Computed values

Al₂CuIr (space group P4/mmm) | PET-OMat-S (machine-learned potential) (remark: without LO-TO splitting) | maximum zone-center phonon frequency (no LO-TO splitting) 370 cm-1